DFT results

orthorhombic La3Ag2NiGa2Sn (space group Amm2) by MACE-MPA-0 (machine-learned potential) -> volume of the unit cell 422.3 Å³, number of formula units Z 2, volume per atom 23.46 Å³